rhombohedral copper aluminum selenide (R3m, no. 160) was studied in HSE06+D3(BJ) (remark: doubtful: it includes the strain energy of another functional's geometry), where its structural energy difference relative to the I-42d form equals 111.1 meV per atom.